First-principles data

When Al2GeSe (I-42d, tetragonal) (at 4 GPa) is calculated with SCAN0, the theoretical minimum direct band gap is 2.729 eV.

When CaRuO4 (calcium ruthenium oxide) (Pbcn, orthorhombic) (at 300 K) is calculated with r²SCAN, the intragrain lattice thermal conductivity along a for a grain size of 100 nm is 2.1 W/(m K), the intragrain lattice thermal conductivity along b for a grain size of 100 nm is 1.6 W/(m K) and the intragrain lattice thermal conductivity along c for a grain size of 100 nm is 3.0 W/(m K).

When the (100) surface of Sm2Au9Al3 (C2/c) is calculated with r²SCAN, the vacuum work function is 4.61 eV.

When Ta14NbV intermetallic (Cmmm, orthorhombic) is calculated with r²SCAN, the modulus of the V atomic spin moment with SO coupling is 1.55 μ_B.

We ran r2SCAN shifted to the HSE06 gap on Ag2HgGeF8 (P2/m, monoclinic) and found that its long-wavelength index of refraction is 1.60, its high-frequency dielectric constant ε_∞ is 2.55, its n(589 nm) is 1.62, its birefringence Δn at long wavelengths is 0.111, its birefringence (λ = 589 nm) is 0.135 and its Abbe value is 25.

When C4H2Cl2O3 (P-1) is calculated with r2SCAN+rVV10, the ΔE_hull is 232 meV atom⁻¹, the energy of cohesion is 4.81 eV per atom and the density ρ is 1.98 g/cm3.

When the a-SiO2/Nb3Mo interface is calculated with r2SCAN with HSE06 band edges (remark: a learned potential made the glass; doubtful), the hole Schottky barrier is 5.291 eV.

When YVSeS3 (P-1, triclinic) is calculated with r2SCAN+rVV10, the hole effective mass at 12° from the b axis is 0.98 m₀, the m_h* at 16° from [10−1] is 2.8 m₀ and the m_h* at 17° from [101] is 5.2 m₀.

We ran r²SCAN on Zr5Ru intermetallic (C2/m, monoclinic) and found that its cell volume per atom is 21.2 Å³/atom.

When Ti replacing Si paired with F replacing C in 4H-SiC is calculated with HSE06, the E_b ((F_C–Ti_Si)³⁺ from F_C³⁺ + Ti_Si⁰, energy released on pairing) is 0.75 eV, the E_b ((F_C–Ti_Si)⁺ from F_C⁺ + Ti_Si⁰, energy released on pairing) is 0.88 eV, the E_b ((F_C–Ti_Si)⁰ from F_C⁰ + Ti_Si⁰, energy released on pairing) is 1.80 eV and the E_b ((F_C–Ti_Si)⁻ from F_C⁰ + Ti_Si⁻, energy released on pairing) is 2.28 eV.

We ran r²SCAN on TiV2Tc2Co intermetallic (Cmmm, orthorhombic) and found that its shear modulus μ is 105 GPa and its Young's modulus E is 272 GPa.

When Fm-3m Rh2P(110) on Pm-3m ScPd3(110) is calculated with r2SCAN+rVV10, the work of separation is 3.57 J/m², the shortest film–substrate distance is 2.16 Å and the work function of Rh2P minus that of ScPd3 is 1.09 eV.